Computed values

1. CoPtCu2 (P4mm): r2SCAN (remark: another spin order may be lower) total magnetic moment 2.08 μB/formula unit
2. Na5Ca2SF2 (P-3m1): r2SCAN total magnetic moment 0.00 μB per formula unit
3. La2Mn3CuGe4 (P-4m2): r2SCAN (remark: the magnetic order is undecided) total magnetic moment 0.00 μB per formula unit
4. FeTiO3 (Cc): r2SCAN+U net moment 0.00 μB per formula unit